Formula; Space group; Functional; Result
Li2F; #164; SevenNet-0 (machine-learned potential); "unit cell volume 38.75 Å³; number of formula units Z 1"
ordered AlAs0.8P0.2; #119; r2SCAN+rVV10; "unit cell volume 444.8 Å³; number of atoms in the cell 20"